Calculated properties

[TM] In4GaAlSb6 (#156), neutral Sb vacancy (site 4 of 6), relative to the pure elements, supercell of 36 atoms (remark: doubtful: it includes the strain energy of another functional's geometry): formation energy = 2.56 eV
[r2SCAN meta-GGA] NdCuSi (P63/mmc), (0001) surface, ending in half a plane of Nd over CuSi: surface energy = 1.54 J/m2
[r2SCAN meta-GGA] Ni2CuZn4 (I4/mmm): resistivity times mean free path along worst axis = 16.8 ×10⁻¹⁶ Ω m²
[r2SCAN+rVV10] Ba3In2P4 (#58): energy above hull = 11 meV/atom, cohesive energy = 3.92 eV/atom, density = 4.68 g/cm³